According to r²SCAN+rVV10, C13H18ClNO2S (space group #2) has a conventional cell volume of 650.2 Å³ and a number of atoms in the cell of 72.